[LDA] C4Cl6 [C2/m]: unit cell volume = 442.4 Å³, number of atoms in the cell = 20
[PET-OMAD-S+D3(BJ) (machine-learned potential)] Al2SeSTe [Cc]: unit cell volume = 494.9 Å³, number of formula units Z = 4